Computed values

GGA-PBEsol predicts that ordered Hf₀.₅Ti₀.₅B₂ [Pmmm] has a lowest optical phonon frequency at Γ (imaginary shown as negative) of 239.2 1/cm, a λe-ph of 0.111 and an electron MFP at room temperature of 40.51 nm. PET-MAD-S 1.6 (machine-learned potential) gives Zr2Pt3 [Cmcm] a lowest optical phonon frequency at Γ (imaginary shown as negative) of 49.22 1/cm. r²SCAN+D3(BJ) gives V₂MoTe₆ [C2/m] a lowest optical phonon frequency at Γ (imaginary shown as negative) of 58.59 1/cm. MACE-MPA-0 (machine-learned potential) predicts that Cu₂HgGeOTe₃ [Cm] has a lowest optical phonon frequency at Γ (imaginary shown as negative) of 41.54 1/cm. r²SCAN predicts that CrB-type YSi [Cmcm] (-1.5% biaxial strain in the (100) plane) has a lowest optical phonon frequency at Γ (imaginary shown as negative) of 153.8 1/cm. MACE-MPA-0 (machine-learned potential) gives Zn₂PbO₄ [Cmmm] a lowest optical phonon frequency at Γ (imaginary shown as negative) of 41.72 1/cm. GGA-PBEsol gives alpha-BaZrP₂O₈ a lowest optical phonon frequency at Γ (imaginary shown as negative) of 22.98 1/cm, a direction-averaged optical dielectric constant of 3.110 and a n_avg (long-wavelength limit, mean over directions) of 1.764. GGA-PBEsol predicts that Y₃Zn₂CdIn₆ [C2/m] (-1% uniaxial strain along [010]) has a lowest optical phonon frequency at Γ (imaginary shown as negative) of 44.03 1/cm. GGA-PBEsol predicts that La₂PtCuZn₄ [Amm2] has a lowest optical phonon frequency at Γ (imaginary shown as negative) of 65.36 1/cm, a λe-ph of 0.448 and an electron MFP at room temperature of 4.845 nm. SevenNet-l3i5 (machine-learned potential) predicts that TiNi₆P₄ [P6̄m2] has a lowest optical phonon frequency at Γ (imaginary shown as negative) of 75.23 1/cm. PET-OMat-S (machine-learned potential) predicts that NaRuF₆ [R3̄] (+0.5% biaxial strain in the (0001) plane) (remark: doubtful: it relaxed to a cell whose proportions differ from the given one's by over 8%) has a lowest optical phonon frequency at Γ (imaginary shown as negative) of 45.63 1/cm. SevenNet-l3i5 (machine-learned potential) predicts that SnPbSi [Imm2] (on the lattice of SnGeSi) has a lowest optical phonon frequency at Γ (imaginary shown as negative) of -46.00 1/cm. GGA-PBEsol gives Pb2CdSn2S5 [R-3m] a lowest optical phonon frequency at Γ (imaginary shown as negative) of 38.52 1/cm. GGA-PBEsol predicts that Pb₄CdSTe₄ [R3̄m] (+3% uniaxial strain along [1-100]) has a lowest optical phonon frequency at Γ (imaginary shown as negative) of 30.18 1/cm. LDA predicts that In2S3 [C2/m] (on the lattice of Sn2S3) has a lowest optical phonon frequency at Γ (imaginary shown as negative) of -93.55 1/cm. HSE gives Mg₂AgInSe₄ [I4̄2m] (-1.5% biaxial strain in the (100) plane) a lowest optical phonon frequency at Γ (imaginary shown as negative) of 47.87 1/cm. PET-OMAD-S (machine-learned potential) gives V₄GaB [P4/mcc] a lowest optical phonon frequency at Γ (imaginary shown as negative) of -118.0 1/cm. HSE12s gives hcp Au [P63/mmc] (-0.5% uniaxial strain along [11-20]) (remark: doubtful: the k-mesh, or the interpolation on it, may be too coarse) a lowest optical phonon frequency at Γ (imaginary shown as negative) of 47.48 1/cm. HISS predicts that Sn₄PbSiN₂ [P2/m] has a lowest optical phonon frequency at Γ (imaginary shown as negative) of -292.4 1/cm. r²SCAN predicts that ordered Si₀.₅Sn₀.₅ [P6̄m2] has a lowest optical phonon frequency at Γ (imaginary shown as negative) of 50.84 1/cm, a mean κ_lat (T = 300 K) of 60.08 W/m·K, a basal-plane (⊥ c) lattice thermal conductivity at room temperature of 65.97 W/m·K, a phonon thermal conductivity along the c-axis at room temperature of 48.29 W/m·K and an average κL at room temperature (isotopically pure) of 70.43 W/m·K. r²SCAN predicts that BaCu₂ [P6/mmm] (on the lattice of BaAu2) has a lowest optical phonon frequency at Γ (imaginary shown as negative) of 37.04 1/cm. GGA-PBEsol gives CrAu₃ [Pm3̄m] a lowest optical phonon frequency at Γ (imaginary shown as negative) of 87.00 1/cm. PET-MAD-S 1.6 (machine-learned potential) gives Zr₂TiCu [P4/mmm] (remark: doubtful: it relaxed to a cell whose proportions differ from the given one's by over 8%) a lowest optical phonon frequency at Γ (imaginary shown as negative) of 118.2 1/cm. r²SCAN gives In₂Al₄P₃Sb₃ [P3m1] (-3% biaxial strain in the (11-20) plane) a lowest optical phonon frequency at Γ (imaginary shown as negative) of 24.01 1/cm. rVV10 gives CoPtSe₄ [P2/m] a lowest optical phonon frequency at Γ (imaginary shown as negative) of 105.5 1/cm. r²SCAN predicts that Sn₃Ge₈Pb [P3m1] (-2.25% biaxial strain in the (11-20) plane) has a lowest optical phonon frequency at Γ (imaginary shown as negative) of 24.83 1/cm. SevenNet-0 (machine-learned potential) gives YPt₂In [Fm3̄m] a lowest optical phonon frequency at Γ (imaginary shown as negative) of 56.80 1/cm. r²SCAN gives MgY₃N [Pm3̄m] (+1.5% biaxial strain in the (001) plane) a lowest optical phonon frequency at Γ (imaginary shown as negative) of 117.2 1/cm. r²SCAN predicts that ordered CdS₀.₈Te₀.₂ [I4̄] has a lowest optical phonon frequency at Γ (imaginary shown as negative) of 49.60 1/cm, a mean κ_lat (T = 300 K) of 5.570 W/m·K, a basal-plane (⊥ c) lattice thermal conductivity at room temperature of 5.877 W/m·K, a phonon thermal conductivity along the c-axis at room temperature of 4.956 W/m·K and an average κL at room temperature (isotopically pure) of 5.682 W/m·K. PET-OMat-S (machine-learned potential) predicts that ordered In₀.₈Ga₀.₂As₀.₄P₀.₆ [R3m] has a lowest optical phonon frequency at Γ (imaginary shown as negative) of 34.70 1/cm, a mean κ_lat (T = 300 K) of 15.16 W/m·K, a basal-plane (⊥ c) lattice thermal conductivity at room temperature of 16.98 W/m·K, a phonon thermal conductivity along the c-axis at room temperature of 11.54 W/m·K and an average κL at room temperature (isotopically pure) of 15.22 W/m·K. r²SCAN predicts that ordered LaAs₀.₅Sb₀.₅ [P4/mmm] has a lowest optical phonon frequency at Γ (imaginary shown as negative) of 66.19 1/cm. GGA-PBEsol predicts that ordered Mg₂In₀.₅Ga₀.₅NbN₄ [Pm] has a lowest optical phonon frequency at Γ (imaginary shown as negative) of 105.4 1/cm, a direction-averaged optical dielectric constant of 5.877 and a n_avg (long-wavelength limit, mean over directions) of 2.424.